Y5HfN6 in C2/m / DFT (r2SCAN) / NN Hf–N separation 2.30 Å / NN Y–N separation 2.40 Å
BaPd4Si4 in I4/m / DFT (r2SCAN) / NN Pd–Si separation 2.42 Å / NN Ba–Pd separation 3.25 Å
ScNi12B6 in R-3m / DFT (r2SCAN) / NN Ni–B separation 2.02 Å / NN Sc–Ni separation 2.98 Å
Zr2AlSi2 in C2/c / DFT (r2SCAN) / minimum Si–Si interatomic distance 2.40 Å / NN Al–Si separation 2.50 Å / NN Zr–Si separation 2.81 Å